Calculated properties

[PBEsol] CdPbZr6 (space group P4/mmm), 1 + 1 superlattice: atomic volume = 22 Å³ per atom
[r²SCAN] Li₄PdGaO₆ (space group C2): atomic volume = 9 Å³ per atom
[r²SCAN] Ag₂IrGa (space group I4/mmm): atomic volume = 16 Å³ per atom
[PET-MAD-S 1.6 (machine-learned potential)] HfSn₃S₈ (space group R3̄m): atomic volume = 24 Å³ per atom
[PBEsol] Ni7PtSn8 (space group P-3m1): atomic volume = 17 Å³ per atom
[r²SCAN] V₂NiGa (space group P4/mmm): atomic volume = 13 Å³ per atom
[r²SCAN] MgPd₃Ag₂ (space group Cmmm): atomic volume = 16 Å³ per atom
[MACE-MPA-0 (machine-learned potential)] antiperovskite Co3MgC (space group Pm-3m): atomic volume = 11 Å³ per atom
[PET-MAD-S 1.6 (machine-learned potential)] TaRu₅Si₄ (space group P4/mmm), pressurized to 4 GPa: atomic volume = 13 Å³ per atom
[r²SCAN] HfAg9 (space group C2/m): atomic volume = 18 Å³ per atom
[r²SCAN] Ti3SnH2 (space group Ama2): atomic volume = 13 Å³ per atom
[r²SCAN] NaLiReCl6 (space group P-31c): atomic volume = 23 Å³ per atom